Computed values

r2SCAN+U predicts that Li2CrV(P2O7)2 [P1] has a main component Vzz of the EFG tensor at Cr of 1.39 ×10²¹ V/m², an asymmetry parameter of the electric field gradient at Cr of 0.49, an absolute value of eQV_zz/h at the chromium nucleus of 5.03 MHz, a highest-frequency Cr NQR line of 2.61 MHz, a main component Vzz of the EFG tensor at V of -8.00 ×10²¹ V/m² and an asymmetry parameter of the electric field gradient at V of 0.21.
DFT-r2SCAN gives yttrium scandium ruthenium oxide (YScRuO6) [P-31c, trigonal] a main component Vzz of the EFG tensor at Y of -1.19 ×10²¹ V/m², an asymmetry parameter of the electric field gradient at Y of 0.00, a main component Vzz of the EFG tensor at Sc of 1.55 ×10²¹ V/m², an asymmetry parameter of the electric field gradient at Sc of 0.00, an absolute value of eQV_zz/h at the scandium nucleus of 8.24 MHz and a highest-frequency Sc NQR line of 1.77 MHz.
r2SCAN+rVV10 predicts that calcium zirconium selenide (CaZr4Se8) [R-3m, rhombohedral] has a main component Vzz of the EFG tensor at Ca of -0.35 ×10²¹ V/m², an asymmetry parameter of the electric field gradient at Ca of 0.00, an absolute value of eQV_zz/h at the calcium nucleus of 0.347 MHz and a highest-frequency Ca NQR line of 0.074 MHz.
DFT-r2SCAN predicts that tungsten iridium platinum boride (W2Ir2PtB5) [Imm2, orthorhombic] has a main component Vzz of the EFG tensor at W of 11.2 ×10²¹ V/m² and an asymmetry parameter of the electric field gradient at W of 0.30.